We ran r2SCAN+rVV10 on BiSnSe3 (P21/m) and found that its absorption cross section per particle volume (C_abs/V) for a small sphere immersed in water, 400 to 700 nm is 6.9 μm²/μm³ and its absorption cross section per particle volume (C_abs/V) for a small sphere immersed in water, 700 to 1350 nm is 2.9 μm²/μm³.